Computed values

K₂CaH₄ in I4/mmm was studied in HSE06, where its calculated minimum direct energy gap equals 4.63 eV.